r²SCAN gives La2TaIr3 (R-3m, rhombohedral) a size of the Ta NMR quadrupolar coupling CQ of 2099 MHz and a frequency of the uppermost Ta NQR line of 450 MHz.
r2SCAN+rVV10 with HSE06 band edges predicts that MoP2(010) [Cmc21]/BP(100) [F-43m] (remark: this method failed a lab check: a barrier's change between two metals on one substrate) has an electron injection barrier of 1.12 eV and a hole injection barrier of 0.829 eV.